Simulation summary

r2SCAN predicts that Ba2HoTaO6 (I4/m) has a formation energy per atom of -3.50 eV/atom.

r²SCAN+rVV10 shifted to the HSE06 gap predicts that TlMgSbS3 (P2_1/m) has a calculated E_onset − E_g of 0.36 eV, a photon energy hν at the 10 per micron onset of direct absorption of 2.87 eV, an optical absorption coefficient for vertical transitions at a wavelength of 589 nm of 0.092 per μm and an ideal PCE at 0.5 μm absorber thickness (direct transitions only) of 13.8 %.

r²SCAN shifted to the HSE06 gap with spin–orbit coupling predicts that RbMgAsI6 (P312) has a zero-frequency electronic refractive index of 2.26, an electronic contribution to the dielectric constant of 5.11, a n(589 nm) of 2.50, a birefringence in the long-wavelength limit of 0.078, a birefringence at 589 nm of 0.134 and an Abbe value of 5.8.

r²SCAN+rVV10 predicts that amorphous Ta53Ti28Nb11Si8 oxide (remark: a learned potential made the glass) has a volumetric mass density of 6.03 g/cm³.

r²SCAN+rVV10 with HSE06 band edges gives the monolayer SnSe/Pt3Sn(111) interface (remark: the sheet didn't stay whole; this method failed a lab check: a barrier's change between two contacts, against spectra) an n-type SBH of 0.904 eV and a p-type SBH of 0.641 eV.

r²SCAN+rVV10 predicts that C7H3AgN2O2S (P2_1/c) has a mean atomic volume of 11.1 Å3/atom.

r2SCAN gives Be2Cd2SeTe3 (Amm2) a mean atomic volume of 27.0 Å3/atom.

r²SCAN+U+rVV10 shifted to the HSE06 gap predicts that C10H24CoN2O16S2 (P-1) has a n (λ = 589 nm, E at 30° to a) of 1.54, a refractive index at 589 nm in a direction 44° from the b axis of 1.72 and a refractive index at 589 nm in a direction 47° from the b axis of 1.86.

r2SCAN gives a CoPdSi(100) slab (P4/nmm) (3.5 Å slab) a total magnetic moment per atom of 0.51 μB per atom.

r2SCAN gives Sc3Mg2Pd3 (P6_3/mcm) a ħω_p of 2.94 eV, an rms band velocity at the Fermi level of 2.62 ×10⁵ m/s, a figure of merit ρ_0λ of 16.6 ×10⁻¹⁶ Ω m², a smallest intraband plasma frequency of 2.82 eV, an ω_p,max of 3.17 eV and a resistivity scaling figure of merit ρλ for the best axis of 13.8 ×10⁻¹⁶ Ω m².

r2SCAN gives LaRhGeF (P4/nmm) a quadrupole asymmetry parameter for germanium of 0.00, an absolute value of eQV_zz/h at the germanium nucleus of 6.26 MHz, a highest NQR transition frequency for Ge of 1.04 MHz, a V_zz at the F nucleus of 0.93 ×10²¹ V/m² and a quadrupole asymmetry parameter for fluorine of 0.00.

SOGGA11 gives cubic antiperovskite Ca3GeO (Pm-3m) (at a pressure of 8 GPa) (remark: without LO-TO splitting) a highest-frequency Γ mode without LO–TO splitting of 384 cm^-1.